First-principles data

Q: What does r²SCAN give for TaB2PO8 [R3]?
A: The crystal density is 3.20 g/cc, the formation energy with respect to competing phases is 148 meV/atom and the cohesive energy (E_coh) is 6.43 eV/atom.

Q: What does PBEsol give for Li2CuSb [F-43m] (+1% uniaxial strain parallel to [111])?
A: The frequency of the lowest Γ-point optical mode (negative values denote imaginary frequencies) is 121.7 cm⁻¹, the direction-averaged lattice contribution to the thermal conductivity at 300 K is 3.989 W m⁻¹ K⁻¹, the lattice thermal conductivity perpendicular to the c axis at 300 K is 4.006 W m⁻¹ K⁻¹, the lattice thermal conductivity in the c direction at 300 K is 3.954 W m⁻¹ K⁻¹ and the direction-averaged lattice contribution to the thermal conductivity at 300 K with every element isotopically pure is 4.018 W m⁻¹ K⁻¹.

Task: estimate the PBE result for BaPd2Ge2 [I4/mmm].
Answer: ΔHf -0.67 eV/atom

Task: estimate the r²SCAN+U result for MnTi6TeO16 [Cmmm].
Answer: magnetization M 0.00 μ_B/atom

Task: estimate the r²SCAN result for SiC [Pbam].
Answer: crystal density 3.16 g/cc, formation energy with respect to competing phases 57 meV/atom and cohesive energy (E_coh) 6.38 eV/atom
Measurements on SiC (4-layer polytype, P63mc) find a density of 3.21 g/cm³ (ceramic, sintered, mixed 4H/6H, powder with 0.6 wt% O). Measurements on SiC (β, F-43m) find a cohesive energy of 1227 kJ/mol (0 K, from formation enthalpies).

Task: estimate the HSE06 result for Ba3SiO5 [I4/mcm].
Answer: calculated smallest direct band-gap energy Eg,dir 5.00 eV

Task: estimate the r²SCAN result for TiNb3 [P4/mmm] (remark: without LO-TO splitting).
Answer: highest optical phonon frequency at Γ 230 cm⁻¹

Task: estimate the r²SCAN+rVV10 result for In4SbAs3 [Pmn21].
Answer: atomic volume 29.7 Å^3/atom